DFT results

According to r²SCAN, Pd12 Ti1 V3 (space group P4/mmm, #123) has a Ti 3d partial density of states at the Fermi level per eV per Ti atom of 0.44, a V 3d partial density of states at the Fermi level per eV per V atom of 1.17 and a Pd 4d partial density of states at the Fermi level per eV per Pd atom of 0.22.

According to r²SCAN, Zr4InC2As (space group P-6m2) has a Zr 4d partial density of states at the Fermi level per eV per Zr atom of 0.61, an In 5s partial density of states at the Fermi level per eV per In atom of 0.030, an In 5p partial density of states at the Fermi level per eV per In atom of 0.18, a C 2p partial density of states at the Fermi level per eV per C atom of 0.072, an As 4s partial density of states at the Fermi level per eV per As atom of 0.009 and an As 4p partial density of states at the Fermi level per eV per As atom of 0.35.